DFT results

According to r²SCAN, NiRhZn₆ (Fmmm) has a reflectance at 450 nm of 52 %, a reflectance at 550 nm of 59 %, a reflectance at 633 nm of 66 % and a reflectance at 650 nm of 67 %.

At the r²SCAN level, Sc₂Rh₂Ga₃Ge (Cm) shows a reflectance at 450 nm of 47 %, a reflectance at 550 nm of 44 %, a reflectance at 633 nm of 54 % and a reflectance at 650 nm of 55 %.

At the r²SCAN level, Heusler ThAu₂In shows a reflectance at 450 nm of 39 %, a reflectance at 550 nm of 47 %, a reflectance at 633 nm of 69 % and a reflectance at 650 nm of 72 %.

According to r²SCAN, VP₃ (Imm2) has a reflectance at 450 nm of 52 %, a reflectance at 550 nm of 51 %, a reflectance at 633 nm of 48 % and a reflectance at 650 nm of 48 %.

According to r²SCAN, Ti₆CBi (R-3m) has a reflectance at 450 nm of 52 %, a reflectance at 550 nm of 59 %, a reflectance at 633 nm of 58 % and a reflectance at 650 nm of 58 %.

According to r²SCAN, MgNi (P6₃/mmc) has a reflectance at 450 nm of 43 %, a reflectance at 550 nm of 59 %, a reflectance at 633 nm of 68 % and a reflectance at 650 nm of 69 %.

At the r²SCAN level, SrCaAl₂ (Cmcm) shows a reflectance at 450 nm of 41 %, a reflectance at 550 nm of 61 %, a reflectance at 633 nm of 66 % and a reflectance at 650 nm of 66 %.

At the r²SCAN level, ScMg₈Pt₆ (R-3) shows a reflectance at 450 nm of 55 %, a reflectance at 550 nm of 51 %, a reflectance at 633 nm of 55 % and a reflectance at 650 nm of 57 %.

According to r²SCAN, Y₃Sn₂Si₂ (C2/m) has a reflectance at 450 nm of 47 %, a reflectance at 550 nm of 47 %, a reflectance at 633 nm of 49 % and a reflectance at 650 nm of 49 %.

At the r²SCAN level, Zr₆RuPt (I4/mmm) shows a reflectance at 450 nm of 53 %, a reflectance at 550 nm of 60 %, a reflectance at 633 nm of 63 % and a reflectance at 650 nm of 63 %.

At the r²SCAN level, NbV₂Mo₃ (P4/mmm) shows a reflectance at 450 nm of 57 %, a reflectance at 550 nm of 61 %, a reflectance at 633 nm of 60 % and a reflectance at 650 nm of 60 %.

At the r²SCAN level, Cu₅AgAu₄ (Pmmm) shows a reflectance at 450 nm of 52 %, a reflectance at 550 nm of 64 %, a reflectance at 633 nm of 73 % and a reflectance at 650 nm of 76 %.

At the r²SCAN level, CrFe₅ (Cmmm) shows a reflectance at 450 nm of 59 %, a reflectance at 550 nm of 59 %, a reflectance at 633 nm of 60 % and a reflectance at 650 nm of 60 %.

At the r²SCAN level, MgPd₃B (Cc) shows a reflectance at 450 nm of 48 %, a reflectance at 550 nm of 49 %, a reflectance at 633 nm of 53 % and a reflectance at 650 nm of 54 %.

At the r²SCAN level, LaNiPt₂Al₄ (R-3m) shows a reflectance at 450 nm of 45 %, a reflectance at 550 nm of 43 %, a reflectance at 633 nm of 49 % and a reflectance at 650 nm of 51 %.

At the r²SCAN level, La4Ru2In5 (P2/m) shows a reflectance at 450 nm of 52 %, a reflectance at 550 nm of 56 %, a reflectance at 633 nm of 60 % and a reflectance at 650 nm of 61 %.

At the r²SCAN level, AgSn5 (Cmmm) shows a reflectance at 450 nm of 81 %, a reflectance at 550 nm of 82 %, a reflectance at 633 nm of 83 % and a reflectance at 650 nm of 83 %.

At the r²SCAN level, LaTiN₂ (P4/nmm) shows a reflectance at 450 nm of 22 %, a reflectance at 550 nm of 14 %, a reflectance at 633 nm of 45 % and a reflectance at 650 nm of 49 %.

According to r²SCAN, BaAu4Ge2 (C2/m) has a reflectance at 450 nm of 49 %, a reflectance at 550 nm of 55 %, a reflectance at 633 nm of 54 % and a reflectance at 650 nm of 54 %.

At the r²SCAN level, Sc4NiSi8 (Pmm2) shows a reflectance at 450 nm of 51 %, a reflectance at 550 nm of 52 %, a reflectance at 633 nm of 53 % and a reflectance at 650 nm of 53 %.

According to r²SCAN, Pd₁₅ZnBi₄ (P4/mmm) has a reflectance at 450 nm of 65 %, a reflectance at 550 nm of 66 %, a reflectance at 633 nm of 67 % and a reflectance at 650 nm of 66 %.

According to r²SCAN, TiMnRhIr (F-43m) has a reflectance at 450 nm of 56 %, a reflectance at 550 nm of 55 %, a reflectance at 633 nm of 51 % and a reflectance at 650 nm of 52 %.

At the r2SCAN+rVV10 level, ZrTa2Te6 (C2/m) shows a reflectance at 450 nm of 28 %, a reflectance at 550 nm of 30 %, a reflectance at 633 nm of 37 % and a reflectance at 650 nm of 39 %.

At the r2SCAN+rVV10 level, La₄AuSeS₂ (P2/m) shows a reflectance at 450 nm of 16 %, a reflectance at 550 nm of 27 %, a reflectance at 633 nm of 54 % and a reflectance at 650 nm of 56 %.

According to r²SCAN, CaMgRhGe₂ (I-4m2) has a reflectance at 450 nm of 45 %, a reflectance at 550 nm of 39 %, a reflectance at 633 nm of 40 % and a reflectance at 650 nm of 41 %.

At the r²SCAN level, SrRhZn4 (Pmma) shows a reflectance at 450 nm of 49 %, a reflectance at 550 nm of 62 %, a reflectance at 633 nm of 65 % and a reflectance at 650 nm of 65 %.

According to r²SCAN, TmRh₂Ge₂ (I4/mmm) has a reflectance at 450 nm of 44 %, a reflectance at 550 nm of 51 %, a reflectance at 633 nm of 54 % and a reflectance at 650 nm of 55 %.

At the r²SCAN level, Pd₂Pt₅Al (I4/mmm) shows a reflectance at 450 nm of 66 %, a reflectance at 550 nm of 71 %, a reflectance at 633 nm of 72 % and a reflectance at 650 nm of 72 %.

At the r²SCAN level, Sc2PdGe (Fm-3m) shows a reflectance at 450 nm of 35 %, a reflectance at 550 nm of 38 %, a reflectance at 633 nm of 38 % and a reflectance at 650 nm of 40 %.

According to r²SCAN, Sc₅Rh₃ (P6₃/mcm) has a reflectance at 450 nm of 51 %, a reflectance at 550 nm of 47 %, a reflectance at 633 nm of 53 % and a reflectance at 650 nm of 54 %.

At the r²SCAN level, LiY2AlO (P4/mmm) shows a reflectance at 450 nm of 39 %, a reflectance at 550 nm of 44 %, a reflectance at 633 nm of 48 % and a reflectance at 650 nm of 48 %.

According to r²SCAN, LaPdAgAl₂ (P4/nmm) has a reflectance at 450 nm of 49 %, a reflectance at 550 nm of 57 %, a reflectance at 633 nm of 58 % and a reflectance at 650 nm of 61 %.